Within r2SCAN, SrCa2Au6 (Immm, No. 71) is found to have a states at the Fermi level per eV per atom of its element (Sr 4d) of 0.33, a states at the Fermi level per eV per atom of its element (Ca 3d) of 0.26 and a states at the Fermi level per eV per atom of its element (Au 5d) of 0.036.

Ag2SnTeO6 (C2/m, No. 12) was studied in r2SCAN, where its energy above hull equals 71 meV/atom, its cohesive energy equals 3.80 eV/atom, its density equals 7.72 g/cm³ and its formation energy with spin-orbit coupling equals -0.954 eV/atom.

Within HSE06, InVO4 (Cmcm, No. 63) (biaxial ε∥ = +1%, (001) plane) is found to have a longest distance from In to its first shell of neighbours of 2.187 Å and a strain normal to the (001) plane of -0.777 %.

Electrons in Te3SeO8 (P-1, No. 2) was studied in HSE06 with spin–orbit coupling, where its Seebeck coefficient at 300 K (doping 1e+18 per cm³) equals -574 μV/K, its Seebeck coefficient at 300 K (doping 1e+19 per cm³) equals -376 μV/K, its Seebeck coefficient at 300 K (doping 1e+20 per cm³) equals -186 μV/K and its Seebeck coefficient at 300 K (doping 1e+21 per cm³) equals -70 μV/K.